[r²SCAN+rVV10] La2AuSb4 (P-4m2): number of 5d electrons per lanthanum atom in filled states = 2.2, occupied La 5d band centre relative to E_F = -2.40 eV, number of 4f electrons per lanthanum atom in filled states = 0.2, occupied La 4f band centre relative to E_F = -1.35 eV, number of 5d electrons per gold atom in filled states = 9.6, occupied Au 5d band centre relative to E_F = -5.01 eV
[r²SCAN+U] TlGaNpBr6 (P42nm): number of 6s electrons per thallium atom in filled states = 2.0, centre of gravity of the occupied Tl 6s states with respect to the top of the valence band = -3.79 eV, number of 6p electrons per thallium atom in filled states = 0.7, number of 4s electrons per gallium atom in filled states = 1.9, centre of gravity of the occupied Ga 4s states with respect to the top of the valence band = -3.02 eV, number of 4p electrons per gallium atom in filled states = 0.9
[r2SCAN] Zr3Ni2PtZn3 (P-62m): number of 3d electrons per zinc atom in filled states = 9.9, occupied Zn 3d band centre relative to E_F = -7.27 eV
[r2SCAN] KLi2PbF8 (P-1): number of 3p electrons per potassium atom in filled states = 6.0, centre of gravity of the occupied K 3p states with respect to the top of the valence band = -9.32 eV, number of 6s electrons per lead atom in filled states = 0.8, centre of gravity of the occupied Pb 6s states with respect to the top of the valence band = -6.44 eV, number of 6p electrons per lead atom in filled states = 0.7, centre of gravity of the occupied Pb 6p states with respect to the top of the valence band = -3.28 eV
[r2SCAN] Zr3Ti2Rh3 (Immm): number of 4d electrons per zirconium atom in filled states = 3.0, occupied Zr 4d band centre relative to E_F = -2.80 eV, number of 3d electrons per titanium atom in filled states = 2.9, occupied Ti 3d band centre relative to E_F = -1.46 eV, number of 4d electrons per rhodium atom in filled states = 8.3, occupied Rh 4d band centre relative to E_F = -3.37 eV
[r2SCAN] Ho2Al3Si2 (C2/m): number of 5d electrons per holmium atom in filled states = 2.5, occupied Ho 5d band centre relative to E_F = -2.53 eV, number of 3p electrons per aluminum atom in filled states = 2.0, occupied Al 3p band centre relative to E_F = -3.74 eV, number of 3p electrons per silicon atom in filled states = 2.9, occupied Si 3p band centre relative to E_F = -3.62 eV
[r2SCAN] TaMnFe4 (F-43m): number of 5d electrons per tantalum atom in filled states = 4.1, occupied Ta 5d band centre relative to E_F = -2.60 eV, number of 3d electrons per manganese atom in filled states = 5.6, occupied Mn 3d band centre relative to E_F = -2.39 eV, number of 3d electrons per iron atom in filled states = 6.8, occupied Fe 3d band centre relative to E_F = -2.51 eV
[r2SCAN] Fr2TlF4 (I4/mmm): number of 6s electrons per thallium atom in filled states = 1.3, occupied Tl 6s band centre relative to E_F = -4.42 eV, number of 6p electrons per thallium atom in filled states = 0.6, occupied Tl 6p band centre relative to E_F = -5.48 eV, number of 2p electrons per fluorine atom in filled states = 5.7, occupied F 2p band centre relative to E_F = -4.11 eV
[r²SCAN+U] KMoF6 (Immm): number of 3p electrons per potassium atom in filled states = 6.0, centre of gravity of the occupied K 3p states with respect to the top of the valence band = -11.48 eV, number of 4d electrons per molybdenum atom in filled states = 3.1, centre of gravity of the occupied Mo 4d states with respect to the top of the valence band = -5.48 eV, number of 2p electrons per fluorine atom in filled states = 5.5, centre of gravity of the occupied F 2p states with respect to the top of the valence band = -4.28 eV
[r2SCAN] Ta2WBe2 (P4/mbm): number of 5d electrons per tantalum atom in filled states = 3.9, occupied Ta 5d band centre relative to E_F = -1.86 eV, number of 5d electrons per tungsten atom in filled states = 4.8, occupied W 5d band centre relative to E_F = -1.90 eV
[r2SCAN] Sn3(AsO4)F3 (R3): number of 5s electrons per tin atom in filled states = 1.7, centre of gravity of the occupied Sn 5s states with respect to the top of the valence band = -3.14 eV, number of 5p electrons per tin atom in filled states = 1.0, centre of gravity of the occupied Sn 5p states with respect to the top of the valence band = -2.85 eV, number of 4s electrons per arsenic atom in filled states = 0.5, centre of gravity of the occupied As 4s states with respect to the top of the valence band = -9.19 eV
[r2SCAN] Co2Ir (C2/m): number of 3d electrons per cobalt atom in filled states = 7.6, occupied Co 3d band centre relative to E_F = -2.99 eV, number of 5d electrons per iridium atom in filled states = 8.1, occupied Ir 5d band centre relative to E_F = -3.48 eV
[r2SCAN] La2Ir4GeSb3 (P-4m2): number of 4s electrons per germanium atom in filled states = 1.4, occupied Ge 4s band centre relative to E_F = -9.06 eV, number of 4p electrons per germanium atom in filled states = 2.7, occupied Ge 4p band centre relative to E_F = -3.66 eV, number of 5s electrons per antimony atom in filled states = 1.5, occupied Sb 5s band centre relative to E_F = -10.65 eV
[r2SCAN] In12Ga3Sn (Pmmm): number of 4p electrons per gallium atom in filled states = 1.7, occupied Ga 4p band centre relative to E_F = -3.43 eV, number of 5s electrons per tin atom in filled states = 1.6, occupied Sn 5s band centre relative to E_F = -6.49 eV, number of 5p electrons per tin atom in filled states = 2.3, occupied Sn 5p band centre relative to E_F = -3.03 eV
[r2SCAN] Sr3CoON2 (P4/mmm): number of 3d electrons per cobalt atom in filled states = 7.2, centre of gravity of the occupied Co 3d states with respect to the top of the valence band = -3.07 eV, number of 2p electrons per oxygen atom in filled states = 5.4, centre of gravity of the occupied O 2p states with respect to the top of the valence band = -2.72 eV, number of 2p electrons per nitrogen atom in filled states = 4.6, centre of gravity of the occupied N 2p states with respect to the top of the valence band = -1.87 eV
[r2SCAN] Ga2GeO4F2 (Pnma): number of 4p electrons per germanium atom in filled states = 0.9, centre of gravity of the occupied Ge 4p states with respect to the top of the valence band = -3.83 eV, number of 2p electrons per oxygen atom in filled states = 5.0, centre of gravity of the occupied O 2p states with respect to the top of the valence band = -2.24 eV, number of 2p electrons per fluorine atom in filled states = 5.5, centre of gravity of the occupied F 2p states with respect to the top of the valence band = -3.12 eV
[r2SCAN] V4Cr3Pt (P4/mmm): number of 3d electrons per vanadium atom in filled states = 3.9, occupied V 3d band centre relative to E_F = -1.90 eV, number of 3d electrons per chromium atom in filled states = 5.2, occupied Cr 3d band centre relative to E_F = -1.91 eV, number of 5d electrons per platinum atom in filled states = 8.8, occupied Pt 5d band centre relative to E_F = -5.01 eV
[r²SCAN+rVV10] Rb4AsCl (I4_1/amd): number of 4p electrons per rubidium atom in filled states = 6.0, centre of gravity of the occupied Rb 4p states with respect to the top of the valence band = -12.48 eV, number of 4s electrons per arsenic atom in filled states = 1.8, centre of gravity of the occupied As 4s states with respect to the top of the valence band = -8.46 eV, number of 4p electrons per arsenic atom in filled states = 4.7, centre of gravity of the occupied As 4p states with respect to the top of the valence band = -0.38 eV
[r2SCAN] VFeSi (Amm2): number of 3d electrons per vanadium atom in filled states = 4.1, occupied V 3d band centre relative to E_F = -2.22 eV, number of 3d electrons per iron atom in filled states = 6.9, occupied Fe 3d band centre relative to E_F = -2.71 eV, number of 3p electrons per silicon atom in filled states = 3.1, occupied Si 3p band centre relative to E_F = -4.21 eV
[r2SCAN] Rb2BaPa2O7 (I4/mmm): number of 5f electrons per protactinium atom in filled states = 1.5, centre of gravity of the occupied Pa 5f states with respect to the top of the valence band = -1.67 eV, number of 2p electrons per oxygen atom in filled states = 4.8, centre of gravity of the occupied O 2p states with respect to the top of the valence band = -1.87 eV
[r2SCAN] ordered Sn0.8Ge0.2S (I4): number of 5s electrons per tin atom in filled states = 1.9, centre of gravity of the occupied Sn 5s states with respect to the top of the valence band = -6.01 eV, number of 5p electrons per tin atom in filled states = 1.7, number of 4s electrons per germanium atom in filled states = 1.9, centre of gravity of the occupied Ge 4s states with respect to the top of the valence band = -7.11 eV, number of 4p electrons per germanium atom in filled states = 1.8
[r2SCAN] CeEuCo4Si4 (P4/mmm): number of 5d electrons per cerium atom in filled states = 2.5, occupied Ce 5d band centre relative to E_F = -2.98 eV, number of 4f electrons per cerium atom in filled states = 1.0, occupied Ce 4f band centre relative to E_F = -0.71 eV, number of 5d electrons per europium atom in filled states = 2.1, occupied Eu 5d band centre relative to E_F = -3.35 eV
[r²SCAN+rVV10] Cs3Nb2OCl10 (I4/mmm): number of 3p electrons per chlorine atom in filled states = 5.5, centre of gravity of the occupied Cl 3p states with respect to the top of the valence band = -3.70 eV
[r²SCAN+rVV10] Gd2ZnSb4 (P-4m2): number of 5d electrons per gadolinium atom in filled states = 2.2, occupied Gd 5d band centre relative to E_F = -2.76 eV, number of 4f electrons per gadolinium atom in filled states = 7.1, occupied Gd 4f band centre relative to E_F = -5.55 eV, number of 3d electrons per zinc atom in filled states = 9.9, occupied Zn 3d band centre relative to E_F = -7.71 eV
[r²SCAN+rVV10] C18H8F2S2 (P2_1/c): number of 2p electrons per fluorine atom in filled states = 5.2, centre of gravity of the occupied F 2p states with respect to the top of the valence band = -6.74 eV
[r²SCAN+U] CsSrUCl6 (P-31c): number of 5p electrons per cesium atom in filled states = 6.0, centre of gravity of the occupied Cs 5p states with respect to the top of the valence band = -8.85 eV, number of 6d electrons per uranium atom in filled states = 1.6, number of 5f electrons per uranium atom in filled states = 3.2, centre of gravity of the occupied U 5f states with respect to the top of the valence band = -0.05 eV, number of 3p electrons per chlorine atom in filled states = 5.6
[r2SCAN] Ca5(PO4)3Br (P6_3/m): number of 3p electrons per phosphorus atom in filled states = 1.0, centre of gravity of the occupied P 3p states with respect to the top of the valence band = -5.25 eV, number of 2p electrons per oxygen atom in filled states = 5.2, centre of gravity of the occupied O 2p states with respect to the top of the valence band = -2.95 eV, number of 4p electrons per bromine atom in filled states = 5.7, centre of gravity of the occupied Br 4p states with respect to the top of the valence band = -1.86 eV
[r2SCAN] Ca2Zn4Ga3Ge (P-4m2): number of 4s electrons per germanium atom in filled states = 1.6, occupied Ge 4s band centre relative to E_F = -8.45 eV, number of 4p electrons per germanium atom in filled states = 3.4, occupied Ge 4p band centre relative to E_F = -3.32 eV
[r2SCAN] Zn7Ga3 (P-1): number of 3d electrons per zinc atom in filled states = 10, occupied Zn 3d band centre relative to E_F = -7.92 eV, number of 4s electrons per gallium atom in filled states = 1.5, occupied Ga 4s band centre relative to E_F = -6.70 eV, number of 4p electrons per gallium atom in filled states = 3.1, occupied Ga 4p band centre relative to E_F = -3.91 eV
[r2SCAN] Ta7W (R-3m): number of 5d electrons per tantalum atom in filled states = 4.0, occupied Ta 5d band centre relative to E_F = -1.78 eV, number of 5d electrons per tungsten atom in filled states = 5.0, occupied W 5d band centre relative to E_F = -2.03 eV
[r²SCAN+U] BaCoRuO6 (P312): number of 5p electrons per barium atom in filled states = 5.9, centre of gravity of the occupied Ba 5p states with respect to the top of the valence band = -10.96 eV, number of 3d electrons per cobalt atom in filled states = 7.1, centre of gravity of the occupied Co 3d states with respect to the top of the valence band = -2.59 eV, number of 4d electrons per ruthenium atom in filled states = 5.3, centre of gravity of the occupied Ru 4d states with respect to the top of the valence band = -5.16 eV
[r2SCAN] Fe2Ni6Ge (C2/m): number of 4p electrons per germanium atom in filled states = 3.4, occupied Ge 4p band centre relative to E_F = -4.95 eV